Simulation summary

r²SCAN run on orthorhombic Ca7 N2 Sb3 (Cmmm, No. 65) finished: mean Bader basin volume V_Bader of Ca = 14.4 Å^3, mean Bader basin volume V_Bader of Sb = 50.3 Å^3, mean Bader basin volume V_Bader of N = 19.2 Å^3
r²SCAN+rVV10 run on tetragonal cadmium diarsenide (I4122, No. 98) finished: specific heat c at room temperature = 0.273 J/g·K
r²SCAN run on Zr2FeNiSb2 (R3m), at 300 K finished: lattice thermal conductivity along the a axis = 16 W/m-K, phonon thermal conductivity along b = 16 W/m-K, c-axis phonon thermal conductivity k_ph = 16 W/m-K
r²SCAN run on hexagonal In2 Pt3 Sr1 (P6/mmm, No. 191) finished: DOS(E_F) (with SOC) = 0.30 per eV per atom
r²SCAN+U run on tetragonal Ce1 Cr1 O6 Ti1 (P42nm, No. 102) finished: NN Cr–O separation = 1.89 angstrom, NN Ti–O separation = 1.94 angstrom, NN Ce–O separation = 2.16 angstrom
HSE06 run on hexagonal N2 S1 Sc4 Sn1 (P-6m2, No. 187) finished: calculated band gap = 0.00 eV
PBEsol run on BeCu2GeTe3Se (P1) finished: transverse sound velocity v_t of the polycrystalline aggregate = 2.259 km s⁻¹, Debye temperature from elastic constants = 261.4 K
PBEsol run on Ba3CaF8 (I4/mmm), neutral Ba vacancy (site 1 of 2), 24-atom cell, from the pure elements (remark: doubtful: it relaxed to a cell whose proportions differ from the given one's by over 8%) finished: energy of formation = 13.22 eV
r²SCAN+rVV10 run on monoclinic C7H9BrCuN (C2/c, No. 15) finished: absolute value of the nuclear quadrupole coupling constant of copper = 32.8 MHz, position of the highest-frequency peak in the copper NQR spectrum = 16.7 MHz, V_zz at the Br nucleus = -18.3 ×10²¹ V/m², η_Q(Br) = 0.47, absolute value of the nuclear quadrupole coupling constant of bromine = 137 MHz, position of the highest-frequency peak in the bromine NQR spectrum = 70.9 MHz
r²SCAN run on hexagonal In3 Ni1 Sn2 Y3 (P-62m, No. 189) finished: NN Ni–In separation = 2.78 angstrom, NN Y–Ni separation = 2.91 angstrom, NN In–Sn separation = 2.99 angstrom
r²SCAN+rVV10 run on a-Ta2O5-BaO (49.6 mol% BaO, balance Ta2O5) (remark: a learned potential made the glass; this method failed its lab check; its conductivities tend to be low) finished: Allen–Feldman thermal conductivity κ_AF at T = 100 K = 0.293 W/m-K, Allen–Feldman thermal conductivity κ_AF at T = 150 K = 0.370 W/m-K, Allen–Feldman thermal conductivity κ_AF at T = 200 K = 0.426 W/m-K, Allen–Feldman thermal conductivity κ_AF at T = 250 K = 0.468 W/m-K, Allen–Feldman thermal conductivity κ_AF at T = 400 K = 0.539 W/m-K, Allen–Feldman thermal conductivity κ_AF at T = 500 K = 0.562 W/m-K
LDA run on monoclinic Au2 Pd1 (C2/m, No. 12) finished: density of states within about 0.2 eV of the Fermi energy = 0.386 states/eV per atom
HSE06 run on MgFeSiO4 (Pnma) finished: calculated minimum vertical gap between the valence and conduction bands = 3.92 eV
r²SCAN+rVV10 shifted to the HSE06 gap run on monoclinic H1 I1 O8 S2 (P21/c, No. 14) finished: photon energy at which the direct absorption coefficient reaches 1 μm⁻¹ = 4.63 eV, calculated absorption onset energy minus bandgap = 0.29 eV, photon energy at which the direct absorption coefficient reaches 10 μm⁻¹ = 4.71 eV, direct absorption coefficient at 589 nm = 0.00 per μm, maximum theoretical PV efficiency for a 0.5-micrometer-thick absorber (direct absorption only) = 0.0 %
r²SCAN+rVV10 run on triclinic C30H26N8NiO4S6 (P-1, No. 2) finished: NN Ni–S separation = 2.17 angstrom
r²SCAN run on tetragonal Au8 Hf1 (I4/mmm, No. 139) finished: R at λ = 450 nm = 42 %, R at λ = 550 nm = 46 %, R at λ = 633 nm = 64 %, R at λ = 650 nm = 64 %
HSE06 run on Rb4HgAs2 (R-3m) finished: calculated minimum vertical gap between the valence and conduction bands = 1.40 eV, calculated band gap with SOC = 1.25 eV, calculated minimum vertical band gap in the presence of SOC = 1.31 eV
r²SCAN run on orthorhombic As6 Ga1 P2 Sb7 (Pmm2, No. 25), lattice fixed to that of In7GaP2As6 finished: density of states within about 0.4 eV of the Fermi energy = 0.358 states/eV per atom
r²SCAN run on tetragonal Co5 Sc2 Si2 Sn1 (P4/mbm, No. 127) finished: formation enthalpy = -0.42 eV per atom
r²SCAN+rVV10 shifted to the HSE06 gap run on orthorhombic C12H12CoN10O2 (Aea2, No. 41) finished: static index of refraction (electronic only) = 1.72, ε_∞ = 2.96, refractive index at a wavelength of 589 nm = 1.75, Δn(λ → ∞) = 0.262, double refraction for 589 nm light = 0.288, Abbe no. = 34
r²SCAN run on tetragonal Co4 Ge6 In1 (I-42m, No. 121) finished: ε_1 at 633 nm = 15, dielectric loss factor ε″ at 633 nm wavelength = 17
DD-r²SCANH run on rhombohedral sodium trioxovanadate(V) (R-3, No. 148) finished: DD-r²SCANH direct–fundamental gap difference E_g,dir − E_g = 0.00 eV
rev-vdW-DF2 run on trigonal Pt3 S6 Se4 V2 (P3m1, No. 156) finished: density of states within about 0.4 eV of the Fermi energy = 0.430 states/eV per atom, spin polarization near the Fermi level = 58.64 %, highest spin moment of any atom = 1.284 μB
r²SCAN with HSE06 band edges run on cubic Y2O3 (Ia-3), Mg on Y's site, site 24d at 0.28 0 0.25, in the growth that favours it most (remark: further charges may be stable) finished: defect formation energy ΔH_D,q (q = +1, E_F = E_V) = 1.52 eV, defect formation energy ΔH_D,q (q = 0, E_F = E_V) = 2.34 eV, defect formation energy ΔH_D,q (q = -1, E_F = E_V) = 3.68 eV